At the DFT-r2SCAN level, Mn₃Os in #1 shows a unit cell volume of 289.4 Å³, a number of atoms in the cell of 20 and a volume per atom of 14.47 Å³.